First-principles data

formula; symmetry; functional; result
ordered Mg0.25Hg0.75S0.25Te0.75; Amm2, #38; DFT-PBEsol; unit cell volume (16 atoms) 509.9 Å³
Fe2Si; P63/mmc, #194; MACE-MPA-0 (machine-learned potential); unit cell volume (Z = 2) 66.90 Å³
SrPb2Se3; C2/m, #12; MACE-MPA-0 (machine-learned potential); unit cell volume (Z = 2) 368.7 Å³
ZrTiPt10; C2/m; EAM (force field); "unit cell volume 381.6 Å³; number of formula units Z 2"
Y3TaO7; Cmcm, #63; MACE-MPA-0 (machine-learned potential); unit cell volume (44 atoms) 596.5 Å³
Hf2VTe4; C2/m, #12; r²SCAN+rVV10; "unit cell volume 358.8 Å³; number of atoms in the cell 14"
Cs2CuCl3; C2/c, #15; r²SCAN+rVV10; "unit cell volume 759.4 Å³; number of atoms in the cell 24"
ZrNb3C4; Pm-3m, #221; PET-OMAD-S (machine-learned potential); "unit cell volume 91.16 Å³; number of formula units Z 1"